Y6Si2SbSe3 (space group C2/m) / r²SCAN+rVV10 / elastic constant (C44): 71.8 GPa / elastic constant (C55): 41.2 GPa / elastic constant (C66): 39.3 GPa / elastic constant (C15): 14.1 GPa / elastic constant (C25): -7.4 GPa / elastic constant (C35): -5.9 GPa